Compound, Symmetry, Functional, Remark, Result
NiAs-type NiBi, -, DFT (PBEsol), -, unit-cell volume 75.44 Å³; number of atoms in the cell 4; volume per atom 18.86 Å³
tetragonal Y5Pt2Bi, I4/mcm, r2SCAN meta-GGA, -, unit-cell volume 839.7 Å³; number of atoms in the cell 32
hexagonal Sc3Sn, P6_3/mmc, HSE06 hybrid DFT, -, unit-cell volume 182.9 Å³; number of formula units Z 2; volume per atom 22.86 Å³
rhombohedral RhSc2AlS6, R-3, HSE06 hybrid DFT, -, "unit-cell volume (hexagonal axes, Z = 3) 564.1 Å³"
orthorhombic Mg6La4CuAg, Fmm2, r2SCAN meta-GGA, -, unit-cell volume (Z = 4) 1278 Å³
monoclinic Cd2SnGeP3As, Cm, MACE-MPA-0 (machine-learned potential), -, unit-cell volume 407.1 Å³; number of atoms in the cell 16
rhombohedral Cs2Pd3Tl3Pb2, R-3m, r2SCAN meta-GGA, -, unit-cell volume (hexagonal axes) 933.9 Å³; number of atoms in the cell 30
rhombohedral GeHfO3, R3m, r2SCAN meta-GGA, -, "unit-cell volume (hexagonal axes, 15 atoms) 208.7 Å³"
orthorhombic LaRh2P, Cmmm, r2SCAN meta-GGA, -, unit-cell volume (Z = 4) 293.8 Å³
orthorhombic MnFePdNi, Pmm2, DFT-LDA, doubtful, unit-cell volume 46.22 Å³; number of atoms in the cell 4; volume per atom 11.55 Å³
monoclinic CaInCl4, C2/m, r²SCAN+rVV10, -, unit-cell volume 682.3 Å³; number of atoms in the cell 24; volume per atom 28.43 Å³
γ-Nb4N3, -, GAM, -, unit-cell volume (14 atoms) 167.6 Å³
MoP, P-6m2, r2SCAN meta-GGA, -, unit-cell volume (2 atoms) 28.94 Å³
MgGa2, I41/amd, r2SCAN meta-GGA, -, unit-cell volume 434.6 Å³; number of formula units Z 8
cubic HfSiO4, F-43m, DFT (PBE), -, unit-cell volume 570.3 Å³; number of atoms in the cell 24
tetragonal Fr2CuCl5, P4/mmm, mBEEF, -, unit-cell volume (8 atoms) 288.9 Å³
LiBSe2, I-42d, PET-OMat-S+D3(BJ) (machine-learned potential), -, unit-cell volume 275.2 Å³; number of formula units Z 4
monoclinic Rb2SrPb2Se4, C2/m, r2SCAN meta-GGA, -, unit-cell volume (Z = 2) 630.0 Å³; volume per atom 35.00 Å³
B1 CsH, -, DFT (PBE), -, unit-cell volume (Z = 4) 271.5 Å³; volume per atom 33.94 Å³
triclinic C6H18N4O7S2, P-1, r²SCAN+rVV10, -, unit-cell volume (74 atoms) 629.0 Å³
tetragonal SrLa3Zn2, P4/mmm, PET-OMat-S (machine-learned potential), -, unit-cell volume (6 atoms) 198.0 Å³
Ag2Cu, Fmmm, r2SCAN meta-GGA, -, unit-cell volume (Z = 12) 553.1 Å³
Rb2GeCl4, C2/m, HSE06 hybrid DFT, -, unit-cell volume 425.2 Å³; number of atoms in the cell 14; volume per atom 30.37 Å³
Mn2Co2Ge, R-3m, r2SCAN meta-GGA, -, unit-cell volume (hexagonal axes) 183.6 Å³; number of formula units Z 3
rhombohedral NbSnPtS6, R3, optB88-vdW, -, "unit-cell volume (hexagonal axes, 27 atoms) 589.1 Å³"
orthorhombic LiGaSi2N4, Pmn2_1, r²SCAN+rVV10, -, unit-cell volume 157.1 Å³; number of atoms in the cell 16; volume per atom 9.820 Å³
cubic Mg4Cu3AgSb4, P-43m, PET-OMAD-S (machine-learned potential), -, unit-cell volume 243.1 Å³; number of formula units Z 1
tetragonal NaSr2Co8Al6Ge2, P4/mmm, r2SCAN meta-GGA, -, unit-cell volume 314.4 Å³; number of atoms in the cell 19
GaAl3P2Sb2, Cm, HSE06 hybrid DFT, -, unit-cell volume 391.7 Å³; number of formula units Z 2
monoclinic GeSi2O6, C2, rigid-ion Morse (force field), -, unit-cell volume 247.3 Å³; number of atoms in the cell 18
SmBi, Fm-3m, r2SCAN meta-GGA, -, unit-cell volume (8 atoms) 265.0 Å³
orthorhombic Mn3Al2Si, Cmmm, r2SCAN meta-GGA, doubtful: it relaxed to a cell whose proportions differ from the given one's by over 8%, unit-cell volume (12 atoms) 152.6 Å³; volume per atom 12.72 Å³